First-principles data

Compound	Symmetry	Theory	Result
β-OsP₄	-	hybrid DFT (HSE06)	optical absorption threshold at 10 per micron 2.588 eV; reflectance at 589 nm 37.40 %; index of refraction n for 589 nm light 4.149; extinction coefficient k at 589 nm 0.005; index of refraction n for 193 nm light 2.717; extinction coefficient k at 193 nm 3.149
Ti₄ZnAl₁₁	P4mm, no. 99	DFT (r2SCAN)	mean Bader charge on titanium atoms 0.92 e; mean Bader charge on zinc atoms -0.79 e; mean Bader charge on aluminum atoms -0.26 e
ordered Sn₀.₅Ge₀.₄Si₀.₁	R3m, no. 160	DFT (r2SCAN)	frequency of the lowest Γ-point optical mode (negative values denote imaginary frequencies) 30.72 1/cm
NiAs-type IrSb	-	PBEsol + SOC	superconducting pairing gap 0.76 meV; spread in the pairing gap Δ 47 %; London penetration depth λL 44 nm; SC coherence length (ξ) 110 nm; phonon-enhanced Sommerfeld coefficient 4.6 mJ/(K² mol of formula units); electronic density of states N(EF) for both spin directions 0.50 per eV per atom